- Y<sub>4</sub>Ni<sub>2</sub>Ga<sub>5</sub> (space group P2/m): DFT (r2SCAN) optical dielectric constant (real part, 633 nm) -6.2, imaginary permittivity ε″ at 633 nm 15
- Sc2SbP (space group P63/mmc): DFT (r2SCAN) optical dielectric constant (real part, 633 nm) 10, imaginary permittivity ε″ at 633 nm 12
- Ca<sub>3</sub>Ir<sub>3</sub>Ge<sub>8</sub> (space group C2/m): DFT (r2SCAN) optical dielectric constant (real part, 633 nm) -0.56, imaginary permittivity ε″ at 633 nm 21
- Ag3Au3Zn2 (space group Cmcm): DFT (r2SCAN) optical dielectric constant (real part, 633 nm) -20, imaginary permittivity ε″ at 633 nm 8.3
- Hf<sub>2</sub>InB<sub>2</sub> (space group Cmmm): DFT (r2SCAN) optical dielectric constant (real part, 633 nm) 10, imaginary permittivity ε″ at 633 nm 20
- Cs<sub>4</sub>Au<sub>3</sub> (space group I-43d): DFT (r2SCAN) optical dielectric constant (real part, 633 nm) 1.7, imaginary permittivity ε″ at 633 nm 0.50
- LuMn<sub>2</sub>Ge<sub>2</sub> (space group I4/mmm): DFT (r2SCAN) optical dielectric constant (real part, 633 nm) 3.8, imaginary permittivity ε″ at 633 nm 16
- SrFe<sub>6</sub>Ge<sub>6</sub> (space group P6/mmm): DFT (r2SCAN) optical dielectric constant (real part, 633 nm) 6.6, imaginary permittivity ε″ at 633 nm 20
- ordered Zr<sub>0.5</sub>Ti<sub>0.5</sub>Al (space group P4/mmm): DFT (r2SCAN) optical dielectric constant (real part, 633 nm) 0.94, imaginary permittivity ε″ at 633 nm 17
- TiAuGa<sub>2</sub> (space group P4/mmm): DFT (r2SCAN) optical dielectric constant (real part, 633 nm) 4.4, imaginary permittivity ε″ at 633 nm 19
- La<sub>2</sub>Pd<sub>3</sub>Ga<sub>4</sub>Si (space group P-4m2): DFT (r2SCAN) optical dielectric constant (real part, 633 nm) -6.0, imaginary permittivity ε″ at 633 nm 18
- SrMg<sub>2</sub>PtGa (space group I4mm): DFT (r2SCAN) optical dielectric constant (real part, 633 nm) -12, imaginary permittivity ε″ at 633 nm 10
- Zr<sub>2</sub>RhSi (space group Amm2): DFT (r2SCAN) optical dielectric constant (real part, 633 nm) -2.5, imaginary permittivity ε″ at 633 nm 25
- YW<sub>2</sub>Si<sub>2</sub> (space group I4/mmm): DFT (r2SCAN) optical dielectric constant (real part, 633 nm) 7.8, imaginary permittivity ε″ at 633 nm 19
- Tm<sub>2</sub>Al<sub>3</sub>Si<sub>2</sub> (space group C2/m): DFT (r2SCAN) optical dielectric constant (real part, 633 nm) 4.7, imaginary permittivity ε″ at 633 nm 29
- Y<sub>5</sub>PTe<sub>5</sub> (space group C2/m): r²SCAN+rVV10 optical dielectric constant (real part, 633 nm) 6.1, imaginary permittivity ε″ at 633 nm 3.1